First-principles data

Compound	Space group	Method	Remark	Result
FeMg14O32Si8Sr	P-1, no. 2	r²SCAN+U	-	unit cell volume (Z = 1) 597.0 Å³; volume per atom 10.66 Å³
LaPtGe	Pnma	r2SCAN	-	volume of the unit cell (12 atoms) 261.6 Å³
As4Fe3Zn3	P-4m2, no. 115	r²SCAN+rVV10	-	volume of the unit cell 738.4 Å³; number of formula units Z 4
C2Sc2Ta	C2/c, no. 15	HISS+SOC	-	unit cell volume (Z = 4) 287.5 Å³
KLaMnO4	P4/nmm, no. 129	PBE+U	-	cell volume V (14 atoms) 196.4 Å³
CH4N2Se	P-42_1m, no. 113	HSE06+D3	-	unit cell volume 220.4 Å³; number of formula units Z 2
Ag5HgIn2	Amm2, no. 38	r²SCAN+rVV10	-	cell volume V (16 atoms) 298.2 Å³; volume per atom 18.64 Å³
AtCsO6Pt	P312, no. 149	r2SCAN	-	unit cell volume (9 atoms) 169.4 Å³
VIr	I41/amd	HSE06	-	unit-cell volume 108.0 Å³; number of atoms in the cell 8
RbCeCuSe3	Cmcm	r²SCAN+rVV10	-	unit cell volume 661.0 Å³; number of formula units Z 4
w-BN	P6_3mc, no. 186	PBE	-	cell volume (Z = 2) 23.84 Å³
AlCo4Fe3	Im-3m, no. 229	PBE	-	cell volume (16 atoms) 185.2 Å³
PtCu4	Immm	EAM (force field)	doubtful: it relaxed to a cell whose proportions differ from the given one's by over 8%	unit cell volume (10 atoms) 118.7 Å³
MgO2	Pnnm	r2SCAN	-	unit cell volume (6 atoms) 57.48 Å³
Cd2Hg4SeS5	Cm	PBEsol	-	unit cell volume 616.8 Å³; number of formula units Z 2
BiTl	P4/mmm, no. 123	r2SCAN	doubtful: it relaxed to a cell whose proportions differ from the given one's by over 8%	unit cell volume (Z = 1) 63.55 Å³; volume per atom 31.78 Å³
Bi2Te2Se	Immm	PBEsol	-	cell volume V (Z = 2) 328.8 Å³
As4Ga4MgSe	R3m, no. 160	HSE06	-	unit cell volume (hexagonal axes) 708.6 Å³; number of atoms in the cell 30
CdK4O3	Cc, no. 9	r2SCAN	-	conventional cell volume 703.0 Å³; number of formula units Z 4
LiH	Fm-3m	PBE	-	unit cell volume (Z = 4) 65.65 Å³; volume per atom 8.207 Å³
KAu2P	P4/nmm	r²SCAN+rVV10	-	cell volume (Z = 2) 196.3 Å³
Ta2CS	P3m1	r2SCAN	-	unit cell volume (Z = 2) 122.7 Å³
4H-SeZn	P6_3mc, no. 186	PBEsol	-	unit cell volume 178.8 Å³; number of atoms in the cell 8; volume per atom 22.35 Å³
B3Co7Dy2	P6/mmm, no. 191	r2SCAN	-	unit-cell volume (24 atoms) 274.6 Å³